Calculated properties

1. Bi2GeSe4 [R3m, No. 160]: r2SCAN+rVV10 mean on site force constant (Bi) 92 N/m, mean on site force constant (Ge) 70 N/m, mean on site force constant (Se) 75 N/m
2. GeP, sheet, bilayer, one layer rotated by 180°, P directly above Ge: rVV10 binding energy of the two layers 0.379 J/m²
3. W3Pt6CoCu2 intermetallic [Cmmm, No. 65]: hybrid DFT (HSE06) calculated band gap 0.00 eV
4. rubidium silver magnesium sulfide RbAgMgS2 [Cmme, No. 67]: r2SCAN+rVV10 shifted to the HSE06 gap refractive index at 589 nm (along a) 2.20, refractive index at 589 nm (along b) 2.14, refractive index at 589 nm (along c) 2.21
5. Na2GaAlTe4 [I-4]: r2SCAN+rVV10 energy of formation -0.74 eV/atom
6. Si3C [C2/m, No. 12], (001) biaxial strain, ε = -1.5%: DFT (r2SCAN) lowest optical phonon at the zone centre (negative if imaginary) 48.78 cm⁻¹
7. MgZr2Au intermetallic [P4mm, No. 99]: DFT (r2SCAN) permittivity at 633 nm (ε1) -6.9, permittivity at 633 nm (ε2) 26
8. nickel gold nitride Ni3AuN [Cmmm, No. 65]: DFT (r2SCAN) reflectance (450 nm) 43 %, reflectance (550 nm) 43 %, reflectance (633 nm) 47 %, reflectance (650 nm) 48 %
9. Ta6AlSn intermetallic [Pm-3, No. 200]: DFT (r2SCAN) states at the Fermi level 1.44 per eV per atom
10. InAlSn intermetallic [F-43m, No. 216]: DFT (r2SCAN) permittivity at 633 nm (ε1) -33, permittivity at 633 nm (ε2) 13
11. zirconium iron antimonide Zr2FeSb [P21/m, No. 11]: DFT (r2SCAN) states at the Fermi level 0.65 per eV per atom
12. ZnSiP2(3 2 0) surface [Pca21, No. 29]: DFT (r2SCAN) surface energy 0.94 J/m2
13. tantalum iron silicide Ta2FeSi2 [C2/m, No. 12]: DFT (r2SCAN) plasma frequency 1.86 eV, rms Fermi velocity 2.09 ×10⁵ m/s, resistivity times mean free path 32.5 ×10⁻¹⁶ Ω m², lowest plasma frequency 1.65 eV, highest plasma frequency 2.13 eV, resistivity times mean free path along best axis 26.2 ×10⁻¹⁶ Ω m²
14. Y2Mg2Ru intermetallic [I4/mmm, No. 139]: DFT (r2SCAN) density 4.59 g/cm³, energy above competing phases -9 meV/atom, cohesive energy 3.84 eV/atom, states at Fermi level 0.46 per eV per atom
15. Sn2GeS2Se4 [C2/m], V substituting for Sn, 1 in 6: r2SCAN+D3(BJ) calculated widest gap near the Fermi level 0.269 eV, calculated gap between filled and empty levels 0.000 eV
16. WRh intermetallic [P4/mmm, No. 123], (1 1 0)-oriented surface, 11.6 Å thick film: DFT (r2SCAN) work function 4.55 eV
17. MnInCrSe3 [Cmcm]: DFT (r2SCAN) net moment 0.24 μB/atom
18. TlInICl [R3m, No. 160]: r2SCAN+rVV10 electron mass (in the ab plane) 0.55 m_e, electron mass (along c) 0.89 m_e
19. GaNbO4 [Pnc2]: DFT-PBEsol transverse speed of sound in a polycrystal 3.416 km/s, elastic Debye temperature 519.4 K
20. Zr2Ti5Co2Pd intermetallic [P4/mbm, No. 127]: DFT (r2SCAN) quadrupole coupling size (Co) 84.3 MHz, highest NQR line (Co) 18.0 MHz, field gradient Vzz (Pd) 2.95 ×10²¹ V/m², field gradient's asymmetry (Pd) 0.00, quadrupole coupling size (Pd) 47.2 MHz, highest NQR line (Pd) 14.1 MHz
21. copper germanide Cu5Ge2 [Cmcm, No. 63], interstitial carbon (C(i)): DFT (r2SCAN) (remark: sensitive to the k-mesh) binding energy of one added C atom -2.72 eV
22. Ga7P3AsSb3 [R3m]: PET-MAD-S 1.6+D3(BJ) (machine-learned potential) lowest optical phonon at the zone centre (negative if imaginary) 32.15 cm⁻¹, mean lattice thermal conductivity at 300 K 16.82 W/(m K), lattice thermal conductivity across the c axis at 300 K 19.35 W/(m K), lattice thermal conductivity along the c axis at 300 K 11.75 W/(m K), mean lattice thermal conductivity at 300 K with a single isotope of each element 17.16 W/(m K)
23. Rh4InBi12 intermetallic [Im-3, No. 204]: r2SCAN+rVV10 nearest neighbours (Rh–Bi) 2.71 Å, nearest neighbours (In–Bi) 3.59 Å
24. potassium lanthanum telluride KLaTe4 [P4/nbm, No. 125]: hybrid DFT (HSE06) calculated band gap 1.01 eV